Calculated properties

hexagonal BN, Br hopping between interstitial positions, charge state +1 | CCSD(T) embedded in RPA+ (remark: this method missed its lab check) | migration barrier in the (0 0 1) plane: 0.18 eV
NH₄Sn(SO₄)F (space group P2₁/c), (010) face, H termination above N, from the bulk band edges | r²SCAN+rVV10 | surface ionization energy: 5.6 eV
Hf₄CdC₃ (space group P6₃/mmc) | PET-OMAD-S (machine-learned potential) | elastic stiffness constant C44: 67.09 GPa | polycrystalline Poisson's ratio ν (Hill average): 0.250 | longitudinal sound velocity vl (polycrystalline): 4.599 km/s | transverse wave speed cT in a polycrystalline solid: 2.655 km/s | θD^el: 357.8 K
Ag₂Al₂SeS₃ (space group C2) | DFT-r2SCAN | compression modulus: 67 GPa
NbTiN (space group P4/nmm) | BEEF-vdW | min. optical phonon freq. at Γ (imag. as negative): 125.6 cm⁻¹
CoSnF₆ (space group R-3) | r²SCAN+U | effective mass of electrons: 0.62 m₀
BaAu (space group Pnma) | DFT-r2SCAN | Fermi-level density of states: 0.64 per eV per atom
Gd2Ti2O7 (space group C2/m) | DFT-r2SCAN | elastic constant C44: 43.3 GPa | elastic constant C55: 50.1 GPa | elastic constant C66: 37.6 GPa | elastic constant C15: 1.0 GPa | elastic constant C25: 30.6 GPa | elastic constant C35: 4.1 GPa
Na₂MgSnSe₄ (space group C2) | r²SCAN+rVV10 | V/N: 26 Å^3/atom
Ca₅Bi₃O (space group I4/mcm) | r²SCAN+rVV10 | interband contribution to ε2 at 0.5 eV: 5.8 | interband contribution to ε2 at 0.75 eV: 1.1 | interband contribution to ε2 at 1 eV: 1.6 | interband contribution to ε2 at 1.25 eV: 2.5 | interband contribution to ε2 at 1.5 eV: 3.4 | interband contribution to ε2 at 2 eV: 5.8
amorphous SiO₂/largely crystalline HfO₂ with a mixed oxide layer of 75% Nb and 25% Ge | DFT-r2SCAN (remark: a learned potential made the glass) | shift in threshold voltage: -0.160 V | change in thickness on adding the layer: 3.223 Å | energy difference ΔE per cation relative to the parent oxide crystal: 0.102 eV
BeGeBr₄ (space group Cmcm) | r²SCAN+rVV10 | energy above the hull (EAH): 60 meV per atom | E_coh per atom: 3.10 eV atom⁻¹ | ρ_calc: 3.89 g/cm³
Ba₂Cu₃As₄ (space group Ibam) | DFT-r2SCAN | compression modulus: 61 GPa
Ag₂TiF₆ (space group P4₂/mnm), O-for-F substitution (O_F), crystallographic position 8j, x/a = 0.32, y/b = 0.32, z/c = 0.37 | r²SCAN with HSE06 band edges (remark: further charges may be stable) | ZPL (e⁻ capture at q = 0): 2.30 eV | reorganization energy for electron capture by the q = 0 defect: 0.96 eV | mean phonon energy of the q → q − 1 electron-capture transition with q = 0: 53 meV | classical barrier height Eb for radiationless electron capture at defect charge 0: 0.47 eV | PL peak position for radiative electron capture by the 0 charge state: 1.34 eV | emission linewidth at room temperature for electron capture by the 0 charge state: 0.60 eV
Gd₃Lu₅O₁₂ (space group P1) | r²SCAN and HSE06 | maximum squared thickness-shear coupling factor: 0.0 % | largest effective transverse piezoelectric coefficient of a clamped film: 0.06 C m⁻² | (e31,f²/ε)_max: 0.03 GPa
YCuBN (space group P4/nmm) | DFT-r2SCAN | free-carrier plasma energy without interband screening: 5.17 eV | lowest bare plasma energy over all polarisations: 3.79 eV | lowest plasmon frequency: 15.60 eV | localised surface plasmon Q factor (−ε1/ε2) for 633 nm light: 0.75 | solar absorptance at zero transmittance: 42 % | light transmittance τv of a 10 nm layer: 62 %